Compound	Symmetry	System	Method	Result
α-titanium	P63/mmc	-	SevenNet-l3i5 (machine-learned potential)	frequency of the lowest Γ-point optical mode (negative values denote imaginary frequencies) 89.28 cm⁻¹
Ge3Si	P63mc	-	PET-MAD-S 1.6 (machine-learned potential)	frequency of the lowest Γ-point optical mode (negative values denote imaginary frequencies) 52.34 cm⁻¹
orthorhombic Ta2CSi	Pmm2	-	PET-MAD-S 1.6 (machine-learned potential)	frequency of the lowest Γ-point optical mode (negative values denote imaginary frequencies) 109.7 cm⁻¹
half-Heusler lithium zinc phosphide	-	-	PBEsol	frequency of the lowest Γ-point optical mode (negative values denote imaginary frequencies) 236.0 cm⁻¹; direction-averaged lattice contribution to the thermal conductivity at room temperature 10.11 W/m-K; average κL at room temperature (isotopically pure) 10.33 W/m-K
tetragonal HfSiC2	P-4m2	-	PBEsol	frequency of the lowest Γ-point optical mode (negative values denote imaginary frequencies) 212.3 cm⁻¹
Cu2AgSn	P-6m2	-	PET-OMat-S (machine-learned potential)	frequency of the lowest Γ-point optical mode (negative values denote imaginary frequencies) 96.56 cm⁻¹
hexagonal hafnium zirconium niobium nitride (HfZrNb2N4)	P-6m2	-	r2SCAN	frequency of the lowest Γ-point optical mode (negative values denote imaginary frequencies) 85.11 cm⁻¹
AlB2-type tantalum diboride	-	-	PBE	frequency of the lowest Γ-point optical mode (negative values denote imaginary frequencies) 397.0 cm⁻¹
A15 CoV3	-	-	PBEsol	frequency of the lowest Γ-point optical mode (negative values denote imaginary frequencies) 169.0 cm⁻¹
α-GeTe	R3m	+3% biaxial strain in the (11-20) plane, other dimensions held	LDA	frequency of the lowest Γ-point optical mode (negative values denote imaginary frequencies) 73.56 cm⁻¹
tetragonal YTiSn intermetallic	P4/nmm	-	PET-OMat-S (machine-learned potential)	frequency of the lowest Γ-point optical mode (negative values denote imaginary frequencies) 78.47 cm⁻¹
B2 CuPd	Pm-3m	ε_[110] = -2%, uniaxial	MACE-MPA-0 (machine-learned potential)	frequency of the lowest Γ-point optical mode (negative values denote imaginary frequencies) 190.3 cm⁻¹
tetragonal hafnium titanium niobium nitride (Hf2TiNbN4)	I-4m2	-	PBEsol	frequency of the lowest Γ-point optical mode (negative values denote imaginary frequencies) 141.2 cm⁻¹
trigonal Al2Nb4CN	P-3m1	-	PET-MAD-S 1.6 (machine-learned potential)	frequency of the lowest Γ-point optical mode (negative values denote imaginary frequencies) 84.53 cm⁻¹
orthorhombic WVCN	Pmn21	-	PET-MAD-S 1.6 (machine-learned potential)	frequency of the lowest Γ-point optical mode (negative values denote imaginary frequencies) 165.7 cm⁻¹
orthorhombic Si2CSn	Fmm2	-	rev-vdW-DF2	frequency of the lowest Γ-point optical mode (negative values denote imaginary frequencies) 138.6 cm⁻¹